Calculated properties

calcium superoxide in No. 86
functional: r2SCAN meta-GGA
total magnetic moment: 2.0 μB per formula unit

Al<sub>8</sub>CuY<sub>23</sub>O<sub>48</sub> in No. 6
functional: r2SCAN meta-GGA
total magnetic moment: 0.00 μB per formula unit

AgSr<sub>2</sub>F<sub>7</sub> in No. 5
functional: r2SCAN meta-GGA
total magnetic moment: 0.00 μB per formula unit

LiScTe<sub>2</sub>O<sub>6</sub> in No. 146
functional: r2SCAN+D4
total magnetic moment: 0.00 μB per formula unit

Li6Mn2O5 in Immm
functional: r2SCAN meta-GGA
total magnetic moment: 0.00 μB per formula unit

monoclinic Cr<sub>3</sub>Te<sub>4</sub>
functional: DFT (PBE)
total magnetic moment: 9.91 μB per formula unit

FeNa<sub>2</sub>CsO<sub>3</sub> in No. 63
functional: r2SCAN+U
total magnetic moment: 0.00 μB per formula unit

lanthanum copper oxyselenide in No. 129
functional: r2SCAN meta-GGA
total magnetic moment: 0.00 μB per formula unit